Computed values

Calculations on KYb(CO3)2 in C2/c with r²SCAN yield a formation energy per atom of -2.2 eV/atom.
Calculations on BiScKr2F6 in Fm-3m with r²SCAN yield a formation energy per atom of -2.6 eV/atom.
With r2SCAN+rVV10, we obtain for KCaAs in Pnma a formation energy per atom of -1.0 eV/atom.
Calculations on Ti4SnC3 in No. 166 with r²SCAN yield a formation energy per atom of -0.9 eV/atom.